Calculated properties

Q: What does DFT-HSE06 give for In₇Sn₂ (P-31m)?
A: The volume of the unit cell is 241.3 Å³, the number of atoms in the cell is 9 and the volume per atom is 26.81 Å³.

Q: What does CHGNet 0.3.0 (machine-learned potential) give for HfO₆SnSr₂ (P4/mmm)?
A: The unit cell volume (Z = 1) is 140.8 Å³ and the volume per atom is 14.08 Å³.

Task: estimate the MACE-MPA-0 (machine-learned potential) result for BaHfSe₂ (R3m).
Answer: volume of the conventional unit cell (hexagonal axes) 417.2 Å³ and number of formula units Z 3

Q: What does BLYP give for AuSbSn₈ (C222) (remark: doubtful: it relaxed to a cell whose proportions differ from the given one's by over 8%)?
A: The volume of the unit cell (Z = 2) is 624.0 Å³ and the volume per atom is 31.20 Å³.

Task: estimate the B3LYP result for Au₄Bi₂O₅ (Pnna).
Answer: volume of the conventional unit cell 826.8 Å³, number of formula units Z 4 and volume per atom 18.79 Å³

Q: What does SevenNet-l3i5 (machine-learned potential) give for bcc molybdenum?
A: The volume of the unit cell (2 atoms) is 31.90 Å³.

Task: estimate the DFT-PBEsol result for Co₂Ge₂Ni₃Ru₃Si₆ (P1).
Answer: unit-cell volume (16 atoms) 191.6 Å³

Q: What does PBE+U give for Li₂O₁₃V₆ (C2/m)?
A: The unit cell volume is 491.4 Å³ and the number of atoms in the cell is 42.

Q: What does r²SCAN+U give for NiMn2TiO6 (R3)?
A: The unit-cell volume (hexagonal axes, Z = 3) is 303.9 Å³.

Q: What does DFT-PBEsol give for PdRb₂S₂ (Cmc2₁)?
A: The volume of the conventional unit cell (Z = 4) is 529.6 Å³ and the volume per atom is 26.48 Å³.

Task: estimate the DFT-PBEsol result for In4GaAs2Sb3 (R3m).
Answer: unit cell volume (hexagonal axes) 925.7 Å³, number of atoms in the cell 30 and volume per atom 30.86 Å³

Q: What does r²SCAN+rVV10 give for FeOBr (Pmmn)?
A: The volume of the unit cell is 106.6 Å³, the number of atoms in the cell is 6 and the volume per atom is 17.77 Å³.

Task: estimate the DFT-r2SCAN result for Er2Fe2Ge2C (C2/m).
Answer: unit cell volume (Z = 2) 225.8 Å³

Q: What does DFT-r2SCAN give for CoH (Fm-3m)?
A: The unit cell volume (8 atoms) is 53.60 Å³.

Q: What does DFT-r2SCAN give for O₄Ta₂Zn (P6₃/mmc)?
A: The unit-cell volume is 335.7 Å³, the number of atoms in the cell is 28 and the volume per atom is 11.99 Å³.

Q: What does MACE-MPA-0 (machine-learned potential) give for Yb4Sb2O (I4/mmm)?
A: The cell volume V is 349.1 Å³ and the number of formula units Z is 2.